When Cu3Sn in P63/mmc is calculated with PET-OMat-S (machine-learned potential), the cell volume (8 atoms) is 116.0 Å³ and the volume per atom is 14.50 Å³. We ran r2SCAN+rVV10 on Ca6TiO8 in Fm-3m and found that its unit cell volume is 825.6 Å³ and its number of atoms in the cell is 60. When fluorine (F) in I4/m, tetragonal is calculated with r2SCAN+D3(BJ) (remark: doubtful: two programs disagree under rVV10), the cell volume V (16 atoms) is 252.8 Å³. When CsCl-type CsBr in Pm-3m is calculated with DFT (LDA), the cell volume V (Z = 1) is 71.31 Å³. We ran MACE-MPA-0 (machine-learned potential) on Pb₅S₂SeTe₂ in C2/m, monoclinic and found that its unit cell volume is 621.1 Å³ and its number of formula units Z is 2. When RbCuTiN₂ in P4̄m2, tetragonal is calculated with PET-MAD-S 1.6 (machine-learned potential), the volume of the conventional unit cell is 84.11 Å³, the number of formula units Z is 1 and the volume per atom is 16.82 Å³. When K₃Al₂F₉ in P6₃/m, hexagonal is calculated with r2SCAN+rVV10, the conventional cell volume (Z = 2) is 543.5 Å³. We ran TM on Rb₄KH₅ in R3̄m, rhombohedral and found that its volume of the conventional unit cell (hexagonal axes) is 754.8 Å³, its number of formula units Z is 3 and its volume per atom is 25.16 Å³. When GaSeI in C2/m, monoclinic is calculated with vdW-DF3-opt1, the unit cell volume (12 atoms) is 365.3 Å³ and the volume per atom is 30.44 Å³. We ran DFT (r2SCAN) on BiGa₂AlN₄ in Ama2, orthorhombic and found that its cell volume (32 atoms) is 419.2 Å³. When RbAu3PI in P3m1 is calculated with DFT-PBEsol, the conventional cell volume (Z = 1) is 186.3 Å³. We ran PET-OMat-S (machine-learned potential) on PtCu₃ in Pmm2, orthorhombic and found that its unit cell volume is 51.83 Å³, its number of formula units Z is 1 and its volume per atom is 12.96 Å³. We ran DFT (r2SCAN) on Ti₃Ru₂Os₂Sb₂ in R3̄m, rhombohedral and found that its cell volume (hexagonal axes) is 505.2 Å³, its number of formula units Z is 3 and its volume per atom is 18.71 Å³. When LiTaO3 in P4/mbm is calculated with PET-MAD-S 1.6+D3(BJ) (machine-learned potential), the unit cell volume is 112.2 Å³, the number of formula units Z is 2 and the volume per atom is 11.22 Å³. We ran DFT (r2SCAN) on K₅Au₉ in R3m, rhombohedral and found that its volume of the unit cell (hexagonal axes) is 1020 Å³ and its number of formula units Z is 3. When K2NiF4-type La₂NiO₄ is calculated with DFT-PBEsol, the unit-cell volume is 180.5 Å³ and the number of formula units Z is 2. We ran DFT (r2SCAN) on sodium beryllium phosphate (NaBePO₄) in I4̄, tetragonal and found that its unit cell volume (14 atoms) is 155.4 Å³. When zinc germanium nitride (ZnGeN₂) in P6̄2m, hexagonal is calculated with DFT (r2SCAN), the unit cell volume (Z = 3) is 164.6 Å³. When AcCoC₂ in Amm2, orthorhombic is calculated with DFT (r2SCAN), the unit cell volume (Z = 2) is 117.2 Å³. We ran DFT-PBEsol on germanium ditelluride (GeTe₂) in P4₁2₁2, tetragonal and found that its conventional cell volume (12 atoms) is 378.7 Å³ and its volume per atom is 31.56 Å³. We ran DFT-PBEsol on TaNbN₂ in P6̄m2, hexagonal and found that its cell volume V is 42.61 Å³ and its number of formula units Z is 1. We ran HISS on SrLaPt₄ in C2/m, monoclinic and found that its unit cell volume is 278.6 Å³ and its number of formula units Z is 2. We ran GFN1-xTB (tight binding) on Sn4PbGe3 in P3m1 and found that its volume of the unit cell is 243.9 Å³ and its number of atoms in the cell is 8. We ran PET-MAD-S 1.6 (machine-learned potential) on In₂Ga₃PAs₄ in R3m, rhombohedral and found that its volume of the conventional unit cell (hexagonal axes, 30 atoms) is 736.0 Å³. When ScAu₄As₂ in P4₂/mnm, tetragonal is calculated with DFT-PBEsol, the unit cell volume (14 atoms) is 260.9 Å³. When rubidium manganese trichloride (RbMnCl₃) in P4/mbm, tetragonal is calculated with PET-OMat-S (machine-learned potential) (remark: not the ground state), the cell volume (Z = 2) is 264.3 Å³. When Cu₂HgSiS₄ in I4̄2m, tetragonal is calculated with DFT (r2SCAN), the conventional cell volume is 307.2 Å³, the number of formula units Z is 2 and the volume per atom is 19.20 Å³. When Mg₂TiAu₂Ga₂ in R3̄m, rhombohedral is calculated with SCAN+rVV10, the cell volume (hexagonal axes, Z = 3) is 363.7 Å³. We ran DFT (r2SCAN) on ScMg2Si2 in P21/c and found that its unit cell volume (80 atoms) is 1584 Å³. We ran MACE-MPA-0 (machine-learned potential) on Hf₃ZrO₈ in Pmm2, orthorhombic and found that its volume of the conventional unit cell is 136.8 Å³, its number of formula units Z is 1 and its volume per atom is 11.40 Å³. We ran r2SCAN0 on LiBeF3 in C2/c and found that its volume of the unit cell is 372.8 Å³ and its number of formula units Z is 8. We ran SevenNet-0 (machine-learned potential) on Pb₂TiSnO₆ in Amm2, orthorhombic and found that its unit-cell volume is 277.4 Å³ and its number of formula units Z is 2.